Computed values

Calculations on AgPS (Pnma) (gap: HSE06, wavelength: 589, thickness: 500) with r2SCAN with independent particles and HSE06's gap, where absorption reaches 1 per μm (remark: by direct transitions alone, 0.26 eV above the indirect gap) yield a photon energy at which the absorption coefficient reaches 1 μm⁻¹ of 1.14 eV.